Computed values

Br2ClCs (space group P2/m, No. 10)
functional: r²SCAN+rVV10
crystallographic density Dx: 3.75 g/cm3
formation energy with respect to competing phases: 37 meV/atom
cohesive energy of the solid: 2.45 eV atom⁻¹

Co2La (space group R-3m, No. 166)
functional: DFT (PBE)
net magnetic moment μ: 0.00 μB per atom

As4K3SnTa (space group P2_1, No. 4)
functional: hybrid DFT (HSE06)
calculated lowest direct bandgap: 1.38 eV

zinc-blende GaP (space group F-43m), -2.25% biaxial strain in the (001) plane, other dimensions held
functional: DFT (PBEsol)
electron effective mass m*: 0.31 m0
experiment: GaP (F-43m): electron mass 0.25 m_e (n-type, cyclotron mass, B along [100], pulsed-field cyclotron resonance)

MgZnPo2 (space group I-42d)
functional: r²SCANh
mean atomic volume: 34.1 Å³/atom

Al2Cu (space group P4/mmm, No. 123)
functional: DFT (r2SCAN)
remark: doubtful
mean Fermi velocity ⟨vF⟩: 10.93 10⁵ m/s

IrSiTc6 (space group P-6m2, No. 187)
functional: time-dependent LDA
energy loss at the strongest EEL peak by time-dependent density functional theory: 27.7 eV

NaGaO2 (space group Pna21)
functional: hybrid DFT (HSE06)
calculated VBM–CBM gap: 4.66 eV